Calculated properties

r²SCAN + spin-orbit coupling gives ZnSe in P4$_2$/mnm a hole-band spin splitting of 0.00 meV, a spin-splitting parameter α of the valence band of 0.00 eV Å, a spin splitting Δ$_{CB}$ of 0.00 meV and a spin-splitting parameter α of the conduction band of 0.00 eV Å. r²SCAN+rVV10 with HSE06 band edges gives Ni$_3$Sn$_4$(20$\bar{1}$) on top of ScAl$_3$C$_3$(0001) (remark: this method failed a lab check: a barrier's change between two metals on one substrate) an n-type SBH of 0.321 eV and a p-type SBH of 0.409 eV.